BiAlSe2 (R-3m) by G0W0@r2SCAN => G0W0 electron lifetime at 2 eV 10.7 fs, electron IMFP at 2 eV (G0W0) 6.4 nm, electron IMFP at 5 eV (G0W0) 4.2 nm, hot-hole lifetime at 2 eV (G0W0) 15.7 fs, G0W0 hole inelastic mean free path at 2 eV 9.3 nm
CrErO4 (I4122) by r2SCAN+U => valence-band effective DOS at 300 K 5.2e+20 cm⁻³, separation of the two highest valence bands in the VBM spin channel 0.00 eV, splitting between the highest spin-up and highest spin-down valence states 2.08 eV
ZnSb2(100) slab (Pna21) by r²SCAN => surface energy σ 0.3 J/m^2
VNIF3 (P-1) by rVV10 => enthalpy of formation -1.8 eV/atom